r2SCAN+rVV10 run on rhombohedral FeY7I12 (R-3) finished: formation enthalpy = -1.36 eV per atom
r2SCAN+rVV10 run on monoclinic SiBrCl (Cc) finished: formation enthalpy = -0.92 eV per atom
r2SCAN meta-GGA run on orthorhombic Pt2PdNb (Pmmn) finished: formation enthalpy = -0.68 eV per atom
r2SCAN+D4 run on trigonal Sb4SiSe4 (P-3m1) finished: formation enthalpy = -0.10 eV per atom
r2SCAN+rVV10 run on trigonal Sn2SrSe3 (P-3m1) finished: formation enthalpy = -1.04 eV per atom
HSE06 hybrid DFT run on cubic Li4HF3 (Pm-3m) finished: formation enthalpy = -2.39 eV per atom
r2SCAN+U run on tetragonal Np2BaNa2O7 (I4/mmm) finished: formation enthalpy = -2.95 eV per atom
r2SCAN meta-GGA run on orthorhombic Cu2RhZr3 (Cmmm) finished: formation enthalpy = -0.35 eV per atom